Calculated properties

r²SCAN+rVV10 predicts that C$_7$H$_7$BF$_3$KO in No. 29 has an EFG tensor eigenvalue V$_{zz}$ for K of 2.28 ×10²¹ V/m², an EFG asymmetry parameter η at the K site of 0.36, a size of the K NMR quadrupolar coupling C$_Q$ of 3.32 MHz, a K NQR frequency ν$_{NQR}$ (highest line) of 1.69 MHz, an EFG tensor eigenvalue V$_{zz}$ for B of -1.83 ×10²¹ V/m² and an EFG asymmetry parameter η at the B site of 0.08. r2SCAN predicts that La$_3$Rh$_2$Cu$_2$Si$_4$ in No. 71 has a d$_{NN}$(Rh–Si) of 2.40 angstrom, a d$_{NN}$(Cu–Si) of 2.45 angstrom, a d$_{NN}$(La–Cu) of 3.19 angstrom and a d$_{NN}$(La–Rh) of 3.20 angstrom. HSE06 with spin–orbit coupling gives holes in Ag$_2$CdSnSeS$_3$ in No. 8 a maximum PF/τ at 300 K of 14 ×10¹⁰ W/(m K² s), a maximum PF/τ at 600 K of 39 ×10¹⁰ W/(m K² s) and a maximum PF/τ at 900 K of 61 ×10¹⁰ W/(m K² s). r2SCAN predicts that Mn12Ge4N3 in P4/m has an EFG tensor eigenvalue V$_{zz}$ for Ge of 5.40 ×10²¹ V/m², an EFG asymmetry parameter η at the Ge site of 0.03, a size of the Ge NMR quadrupolar coupling C$_Q$ of 25.6 MHz and a Ge NQR frequency ν$_{NQR}$ (highest line) of 4.26 MHz. r²SCAN with HSE06 band edges predicts that a Ti interstitial in TiSn$_7$O$_{16}$ in No. 71 (remark: further charges may be stable) has a 0–0 transition energy for hole capture starting from charge state +3 of 1.98 eV, a relaxation energy for hole capture in charge state +3 of 0.99 eV, a mean energy of the phonons coupled to hole capture by a centre of charge +3 of 73 meV, a lower bound on the Huang–Rhys factor S for hole capture in charge state +3 of 13.5 and a free-to-bound emission peak (radiative hole capture, initial q = +3) of 0.99 eV. r2SCAN gives Zr2Tc2C3 in C2/m (spin-orbit: if heavy) a logarithmic moment ω$_{log}$ of the Eliashberg spectral function at the r2SCAN level, after any spin-orbit correction of 25.9 meV and a λ⟨ω²⟩ (r2SCAN, with any SOC correction) of 495 meV². r²SCAN+rVV10 predicts that Y4CoAt5 in C2/m has a total magnetic moment per atom of 0.00 Bohr magnetons per atom. r²SCAN+U gives CoGaCrO$_4$ in No. 91 (at T = 300 K) a median free path of the heat carriers of 200 nm, a median heat-carrier speed of 4.0 km/s and a median lifetime of heat-carrying phonons of 38 ps.